Calculated properties

According to r2SCAN meta-GGA, H interstitial at the NiSi(212)/Si(001) interface (1.69×10¹⁴ per cm²) (remark: a nearly equal site gives another shift; the contact is strongly strained; an idealized interface; this method failed its lab check) has an energy of an interstitial in Si away from the interface, relative to the main interface site of 1.42 eV, an energy at an interstitial site in the interface with respect to the main interfacial site of 0.00 eV and an energy difference, bulk interstitial in NiSi minus principal interface site of 0.72 eV.
According to HSE06 hybrid DFT, TiN(001) contact on In0.5Ga0.5As(001) with Si at the Ga or In site of the interface (1.44×10¹⁴ per cm²) (remark: a nearly equal site gives another shift; an idealized interface; the same calculation in r2SCAN failed its lab check on Si and Ge) has an energy change on moving the impurity from the main interface site to the In site in the bulk of In0.5Ga0.5As of 0.47 eV, an impurity energy on the In sublattice in the fourth atomic plane of In0.5Ga0.5As, referenced to the principal interfacial site of 0.03 eV and an energy change on moving the impurity from the main interface site to the Ga site in the second atomic layer of In0.5Ga0.5As of 0.00 eV.
According to r2SCAN meta-GGA, Pt_Ni at the NiAl(001)/GaAs(001) interface (1.56×10¹⁴ per cm²) (remark: an idealized interface; this method failed its lab check on Si and Ge) has an energy change on moving the impurity from the main interface site to the Ni site in the second atomic layer of NiAl of 0.00 eV and an energy change on moving the impurity from the main interface site to the Ni site in the bulk of NiAl of 0.13 eV.
At the r2SCAN meta-GGA level, antimony replacing silicon at the interface between Er3Si5(0001) and Si(111) (1.3×10¹⁴ per cm²) (remark: a lone dopant may differ; an idealized interface; this method failed its lab check) shows a relative energy when substituting for Si in the bulk-like region of Si (main interface site = 0) of 0.76 eV, a substitutional dopant energy in the sixth silicon atomic layer from the interface, referenced to the primary interface site of 0.74 eV, an E_rel (substitutional, Si atomic layer 3, main interface site = 0) of 0.73 eV, an energy for Si-site substitution in the second atomic layer of Si with respect to the main interfacial site of 0.57 eV, a substitutional impurity energy in the first atomic plane of silicon, referenced to the principal interfacial site of 0.05 eV and an energy change on moving the impurity from the main interface site to the Si site in the second atomic layer of Er3Si5 of 0.00 eV.
According to r2SCAN meta-GGA, antimony replacing silicon at the interface between PdSi(001) and Si(111) (1.3×10¹⁴ per cm²) (remark: an idealized interface; this method failed its lab check) has an energy change on moving the impurity from the main interface site to the Si site in the bulk of PdSi of 0.81 eV.
At the r2SCAN meta-GGA level, Bi incorporated on Ge or Si sites at the boundary between the Ge layer and the underlying Si(110) (1.59×10¹⁴ per cm²) shows a relative energy when substituting for Si in the bulk-like region of Si (main interface site = 0) of 0.01 eV, an energy on the substitutional site in the fifth atomic layer of Si relative to the main interface site of 0.02 eV, an E_rel (substitutional, Si atomic layer 3, main interface site = 0) of 0.04 eV, an energy for Si-site substitution in the second atomic layer of Si with respect to the main interfacial site of 0.07 eV, a substitutional impurity energy in the first atomic plane of silicon, referenced to the principal interfacial site of 0.09 eV and a substitutional impurity energy in the first atomic plane of germanium, referenced to the principal interfacial site of 0.04 eV.
At the HSE06 hybrid DFT level, O as an interstitial at the interface of C49-TiSi2(131) on Si(111) (1.3×10¹⁴ per cm²) (remark: another sort of site lies lower; an idealized interface; the same calculation in r2SCAN failed its lab check) shows an energy of an interstitial in Si away from the interface, relative to the main interface site of 0.70 eV, an energy at an interstitial site in the interface with respect to the main interfacial site of 0.00 eV and a relative energy of the interstitial in the interior of C49-TiSi2, with the main interface site as zero of 2.76 eV.
According to r2SCAN meta-GGA, interstitial Br at the Ge/Si0.25Ge0.75(001) interface (1.59×10¹⁴ per cm²) (remark: the alloy is an ordered stand-in) has an energy difference, bulk interstitial in Si0.25Ge0.75 minus principal interface site of 0.14 eV, an energy at an interstitial site in the interface with respect to the main interfacial site of 0.00 eV and an energy of an interstitial in Ge away from the interface, relative to the main interface site of 1.70 eV.
According to r2SCAN meta-GGA, boron replacing germanium at the interface between NiGe(212) and Ge(001) (1.55×10¹⁴ per cm²) (remark: the contact is strongly strained; an idealized interface; this method failed its lab check) has a relative energy when substituting for Ge in the bulk-like region of Ge (main interface site = 0) of 0.36 eV, a relative energy (Ge site in the 7th atomic layer of Ge vs. main interface site) of 0.28 eV, an E_rel (substitutional, Ge atomic layer 3, main interface site = 0) of 0.10 eV, an energy for Ge-site substitution in the second atomic layer of Ge with respect to the main interfacial site of 0.09 eV, a substitutional impurity energy in the first atomic plane of germanium, referenced to the principal interfacial site of 0.31 eV and an energy change on moving the impurity from the main interface site to the Ge site in the second atomic layer of NiGe of 0.00 eV.
According to r2SCAN meta-GGA, antimony replacing germanium at the interface between NiGe(101) and Ge(111) (1.79×10¹⁴ per cm²) (remark: an idealized interface; this method failed its lab check) has a relative energy when substituting for Ge in the bulk-like region of Ge (main interface site = 0) of 1.25 eV, a substitutional dopant energy in the sixth germanium atomic layer from the interface, referenced to the primary interface site of 1.11 eV, an E_rel (substitutional, Ge atomic layer 3, main interface site = 0) of 0.88 eV, a substitutional impurity energy in the first atomic plane of germanium, referenced to the principal interfacial site of 0.54 eV, an energy with respect to the main interfacial site when replacing germanium in the first atomic layer of NiGe of 0.00 eV and an energy change on moving the impurity from the main interface site to the Ge site in the bulk of NiGe of 0.56 eV.
According to r2SCAN meta-GGA, Si→Ga substitution at the NiSi2/Si(111) interface (type A) (1.95×10¹⁴ per cm²) (remark: an idealized interface; this method failed its lab check) has an energy to move the dopant from the main interface site to the Si site in the third atomic layer of NiSi2 of 0.00 eV and an energy change on moving the impurity from the main interface site to the Si site in the bulk of NiSi2 of -0.45 eV.
According to r2SCAN meta-GGA, Tl incorporated on Ge or Si sites at the boundary between the Ge layer and the underlying Si(111) (1.95×10¹⁴ per cm²) has an energy for Ge-site substitution in the second atomic layer of Ge with respect to the main interfacial site of 0.00 eV and a relative energy when substituting for Ge in the bulk-like region of Ge (main interface site = 0) of -0.05 eV.